Compound  Symmetry  Functional  Result
In3Ga  Cmcm  r²SCAN  electric field gradient Vzz at Ga -3.08 ×10²¹ V/m²; (Vxx − Vyy)/Vzz at the Ga site 0.91; Ga quadrupolar coupling constant CQ (absolute value) 12.7 MHz; highest zero-field quadrupole resonance frequency of the Ga nuclei 7.19 MHz
LaYCo8B2  P6/mmm  r²SCAN  electric field gradient Vzz at La 6.67 ×10²¹ V/m²; (Vxx − Vyy)/Vzz at the La site 0.00; La quadrupolar coupling constant CQ (absolute value) 33.2 MHz; highest zero-field quadrupole resonance frequency of the La nuclei 7.11 MHz; electric field gradient Vzz at Y 8.99 ×10²¹ V/m²; (Vxx − Vyy)/Vzz at the Y site 0.00
Ca2Pt3Al4Si  P-4m2  r²SCAN  electric field gradient Vzz at Ca 1.65 ×10²¹ V/m²; (Vxx − Vyy)/Vzz at the Ca site 0.41; Ca quadrupolar coupling constant CQ (absolute value) 1.63 MHz; highest zero-field quadrupole resonance frequency of the Ca nuclei 0.343 MHz; electric field gradient Vzz at Si -4.48 ×10²¹ V/m²; (Vxx − Vyy)/Vzz at the Si site 0.00
(H3O)K(HSO4)2  P2_1/c  r²SCAN  electric field gradient Vzz at K 1.59 ×10²¹ V/m²; (Vxx − Vyy)/Vzz at the K site 0.48; K quadrupolar coupling constant CQ (absolute value) 2.31 MHz; highest zero-field quadrupole resonance frequency of the K nuclei 1.20 MHz
SrPd2Al9  P6/mmm  r²SCAN  electric field gradient Vzz at Sr -0.83 ×10²¹ V/m²; (Vxx − Vyy)/Vzz at the Sr site 0.00; Sr quadrupolar coupling constant CQ (absolute value) 6.13 MHz; highest zero-field quadrupole resonance frequency of the Sr nuclei 1.02 MHz; electric field gradient Vzz at Pd -3.38 ×10²¹ V/m²; (Vxx − Vyy)/Vzz at the Pd site 0.00
CaY2S4  Pnma  r²SCAN  electric field gradient Vzz at Ca -0.74 ×10²¹ V/m²; (Vxx − Vyy)/Vzz at the Ca site 0.87; Ca quadrupolar coupling constant CQ (absolute value) 0.727 MHz; highest zero-field quadrupole resonance frequency of the Ca nuclei 0.143 MHz
Nb4ZnInC2  P-6m2  r²SCAN  electric field gradient Vzz at Zn -8.21 ×10²¹ V/m²; (Vxx − Vyy)/Vzz at the Zn site 0.00; Zn quadrupolar coupling constant CQ (absolute value) 24.2 MHz; highest zero-field quadrupole resonance frequency of the Zn nuclei 7.27 MHz; electric field gradient Vzz at In -21.3 ×10²¹ V/m²; (Vxx − Vyy)/Vzz at the In site 0.00
Hf2Zr4In3C3  C2/c  r²SCAN  electric field gradient Vzz at Hf 11.4 ×10²¹ V/m²; (Vxx − Vyy)/Vzz at the Hf site 0.02; Hf quadrupolar coupling constant CQ (absolute value) 932 MHz; highest zero-field quadrupole resonance frequency of the Hf nuclei 200 MHz
Lu2CTe  P6_3/mmc  r²SCAN  electric field gradient Vzz at Te 11.3 ×10²¹ V/m²; (Vxx − Vyy)/Vzz at the Te site 0.00
Ag3IO6  C2/m  r²SCAN  electric field gradient Vzz at I -11.3 ×10²¹ V/m²; (Vxx − Vyy)/Vzz at the I site 0.06; I quadrupolar coupling constant CQ (absolute value) 189 MHz; highest zero-field quadrupole resonance frequency of the I nuclei 56.5 MHz
K2InSi4O10(OH)  P21/m  r²SCAN  electric field gradient Vzz at In -2.39 ×10²¹ V/m²; (Vxx − Vyy)/Vzz at the In site 0.71; In quadrupolar coupling constant CQ (absolute value) 44.7 MHz; highest zero-field quadrupole resonance frequency of the In nuclei 7.13 MHz
Rb2SrCr2O8  R-3m  r²SCAN  electric field gradient Vzz at Rb -4.64 ×10²¹ V/m²; (Vxx − Vyy)/Vzz at the Rb site 0.00; Rb quadrupolar coupling constant CQ (absolute value) 15.0 MHz; highest zero-field quadrupole resonance frequency of the Rb nuclei 7.49 MHz; electric field gradient Vzz at Sr -10.4 ×10²¹ V/m²; (Vxx − Vyy)/Vzz at the Sr site 0.00